Calculated properties

crystal  symmetry  case  theory  remark  surface energy [J/m2]
(100) orthorhombic Lu2ThC5N10 surface  Pmmm, no. 47  -  DFT-r2SCAN  -  0.71
(010) orthorhombic CoFe2Mn3 surface  Cmm2, no. 35  5.9 Å slab  MEAM (force field)  -  1.91
NaBa4YIr2O12  R-3m  (0001) surface  DFT-r2SCAN  may be polar  0.94
(11-1) triclinic C17H9Cl2NO3Pb surface  P-1, no. 2  terminated by H (out of C2HCl) over C, 2 H, 2 C, 2 C, OH, C2Cl (out of C2HCl) and Cl  r2SCAN+rVV10  -  0.16
orthorhombic cadmium orthosilicate (Cd2SiO4)  Fddd, no. 70  (010) face, terminated by 2 O over Cd  DFT-r2SCAN  -  0.92
triclinic hydrazinium nickel sulfate (Ni(N2H5)2(SO4)2)  P-1, no. 2  (001) face  r2SCAN+rVV10  -  0.37
(010) orthorhombic CoZr2Si surface  Pmc2_1, no. 26  15.9 Å slab  r2SCAN+rVV10  -  2.32
(11-21) trigonal Mg2BaO3 surface  P-3m1, no. 164  -  DFT-r2SCAN  -  0.20